| Compound | Space group | System | Theory | Remark | Result |
|---|---|---|---|---|---|
| ZrFe4Pt | F-43m | - | r2SCAN | - | volume 13.8 Å3/atom |
| Cs2KNa2ReO6 | C2/m | - | HSE06 | - | theoretical minimum direct band gap 3.68 eV; theoretical SOC-corrected band gap 3.55 eV; theoretical direct band gap with SOC 3.63 eV |
| τ-MnAl | P4/mmm | - | r2SCAN | - | size of the Al NMR quadrupolar coupling C_Q 2.78 MHz; frequency of the uppermost Al NQR line 0.834 MHz |
| Ca2Fe3Si4 | Cmcm | double counting: fixed, bands: pbesol, kelvin: 600 | PBEsol+DMFT at 600 K with a fixed double counting, paramagnetic | - | energy gap from paramagnetic DMFT 0.0 eV; correlation-induced mass enhancement calculated with DMFT 2.47; γ per formula unit (DMFT) 63.3 mJ/(mol K²); max. long-lived local moment m_z (DMFT, PM phase) 1.22 μ_B; maximum root-mean-square z component of the instantaneous local moment in DMFT 2.03 μ_B |
| ErCmS3 | Cmcm | - | r2SCAN | - | VB1–VB2 splitting in the spin channel of the VBM 0.28 eV |
| InAlIrO6 | P-31c | - | r2SCAN | - | electron density-of-states effective mass 5.5 m_0; 300 K effective density of conduction-band states N_C 3.2e+20 cm⁻³; energy distance to the next-lowest conduction band with the same spin orientation 0.00 eV; hole effective mass 3.5 m_0; density of states effective mass of holes 4.9 m_0; N_V (300 K) 2.7e+20 cm⁻³ |
| Sr3AuAl3Si2 | P-62m | - | r2SCAN | - | Sr-4d N(E_F) per eV per Sr atom 0.081; Au-5d N(E_F) per eV per Au atom 0.072; Al-3p N(E_F) per eV per Al atom 0.11; Si-3p N(E_F) per eV per Si atom 0.14 |
| BaNi6Ga12 | R-3m | - | r2SCAN | - | ε_2^inter(0.5 eV) 106; ε_2^inter(0.75 eV) 63; ε_2^inter(1 eV) 43; ε_2^inter(1.25 eV) 40; ε_2^inter(1.5 eV) 36; ε_2^inter(2 eV) 25 |
| RbFeP2O7 | P21/c | (001) slab, terminated by half a plane of O over half a plane of O and Rb | r²SCAN+U | - | outward relaxation of surface O atoms relative to the slab center 0.12 Å |
| amorphous Ta74La19Si7 oxide | - | - | r²SCAN+rVV10 | a learned potential made the glass | phonon heat capacity C_v(100 K) in the harmonic approximation 0.136 J/g·K; phonon heat capacity C_v(150 K) in the harmonic approximation 0.196 J/g·K; phonon heat capacity C_v(200 K) in the harmonic approximation 0.242 J/g·K; phonon heat capacity C_v(250 K) in the harmonic approximation 0.278 J/g·K; phonon heat capacity C_v(300 K) in the harmonic approximation 0.305 J/g·K; phonon heat capacity C_v(400 K) in the harmonic approximation 0.340 J/g·K |
| CsKUS3 | C2/c | - | r²SCAN+rVV10 | - | U–S nearest-neighbor distance 2.53 Å; K–S nearest-neighbor distance 3.05 Å; Cs–S nearest-neighbor distance 3.67 Å |
| BaAgCuGeTe4 | P31 | - | r2SCAN | - | formation energy per atom -0.61 eV per atom |
| Cd0.75Mg0.25GeAs2 | I-42d | random alloy | r²SCAN+rVV10 | - | mixing energy -0.2 meV atom⁻¹; alloy interaction parameter -0.005 eV per shared site; mass per unit volume 5.24 g/cm³; relative excess volume V^E/V_Vegard 0.0 % |
| Sr6RhIr | C2/m | - | r²SCAN+rVV10 | - | ρ × λ (worst axis) 42.1 ×10⁻¹⁶ Ω m² |
| CaAgSn3 | Cm | - | r2SCAN | - | bare Drude plasma energy 5.06 eV; minimum unscreened plasma energy over polarizations 2.08 eV; energy of the lowest plasmon mode 11.73 eV; plasmonic quality factor −ε_1/ε_2 at 633 nm 0.00; percentage of solar radiation absorbed by an opaque slab 38 %; VLT (10 nm film) 20 % |
| MgAuBiTe3 | P21/m | (110) surface, 7.8 Å film | PBEsol | - | surface electron affinity χ 3.95 eV |
| ordered MgSe0.5Te0.5 | R3m | - | HSE06 | doubtful: it includes the strain energy of another functional's geometry | formation energy per atom -1.20 eV per atom |
| CaHfTi2O7 | P-1 | V_Hf center, Wyckoff 2i, x = 0.25, y = 1.0, z = 0.48, growth conditions giving the defect its lowest formation energy | r²SCAN with HSE06 band edges | - | formation energy at the VBM for charge state -4 13.41 eV |
| garnet-type Li3Lu3Mo2O12 | - | - | r²SCAN+U | - | theoretical minimum direct band gap 2.84 eV |
| ScPS4 | P-1 | - | r²SCAN+rVV10 shifted to the HSE06 gap | - | long-wavelength index of refraction 2.40; ε_∞ 5.76; real part of the complex refractive index at 589 nm 2.53; optical birefringence (λ → ∞) 0.226; birefringence (λ = 589 nm) 0.272; Abbe number 13 |
| Cs2PbCl4 | I4/mmm | - | r²SCAN+rVV10 | - | centroid of the occupied Cl 3p PDOS (E_VBM = 0) -2.44 eV |
| InSbO4 | Cmmm | - | r²SCAN shifted to the HSE06 gap | - | n_a(589 nm) 2.00; refractive index n_b at 589 nm 1.95; n (E ∥ c, λ = 589 nm) 2.05 |
| Sr3Sb2O8 | R-3m | - | r2SCAN | - | lowest zone-centre optic mode frequency (negative when imaginary) -106.8 cm-1; relative permittivity ε_r (electronic contribution, averaged over directions) 3.361; directionally averaged long-wavelength refractive index 1.833; birefringence n_∥ − n_⊥ relative to the optic axis 0.021 |
| Cs2RbYBr6 | P21/c | - | r²SCAN+rVV10 | - | centroid of the occupied Br 4p PDOS (E_VBM = 0) -0.78 eV |
| Nb3InSn | P21/m | - | r2SCAN | - | theoretical SOC-corrected band gap 0.00 eV |
| CsCuBr3 | P63/mmc | - | MACE-MPA-0 (machine-learned potential) | without LO-TO splitting | ω_max(Γ) 146 cm-1 |
| zinc-blende InP | - | nearest-neighbor V_In–O_P pair | HSE06 | O_P–v_In(+2) can rearrange into a lower defect; O_P–v_In can rearrange into a lower defect; the host may rearrange around O_P–v_In(+2) | (2+/0) transition level above the valence band 0.22 eV; (2+/0) transition level below the conduction band 1.13 eV |
| LiNiCoF6 | P42nm | - | r²SCAN+U | - | shear modulus of elasticity 42.5 GPa; elastic modulus (E) 110 GPa; Poisson's ratio (μ) 0.30; mass per unit volume 4.14 g/cm³; B 91.0 GPa; universal anisotropy index A^U 1.1 |
| Ti2MoAl3 | P2/m | - | HSE06 | - | density of states within about 0.4 eV of the Fermi energy 0.482 states/eV per atom |
| K2Na4Be2O5 | P42/mnm | - | r2SCAN | - | bulk modulus B_0 60 GPa |
| KIn2O3 | I4/mmm | - | r2SCAN | - | volume 17.7 Å3/atom |
| Ba4Pt2In3 | C2/m | - | r2SCAN | - | formation energy per atom -0.65 eV per atom |